Calculated properties

| crystal | symmetry | case | theory | result |
|---|---|---|---|---|
| BaSr3In6Ga2Ge15 | R3 | temperature: 300 | r²SCAN | lattice contribution to the thermal conductivity at 300 K, maximized over direction (Boltzmann equation, r2SCAN functional) 0.29 W/(m·K); κL (avg., isotopically pure, 300 K, r2SCAN-BTE) 0.29 W/(m·K); τ_4ph⁻¹/τ_tot⁻¹ for heat-carrying modes (r2SCAN-BTE, T = 300 K) 17.4 %; thermal-conductivity-weighted median phonon mean free path at 300 K from r2SCAN BTE calculations 2.0 nm; κ_lat along the a axis at 300 K from the phonon Boltzmann equation in r2SCAN 0.29 W/(m·K); b-axis κl at T = 300 K obtained by solving the BTE with the r²SCAN functional 0.29 W/(m·K) |
| monoclinic C₁₂H₁₆N₄Na | C2/c | - | r2SCAN+rVV10 | energy separation to the next valence band of the same spin 0.00 eV |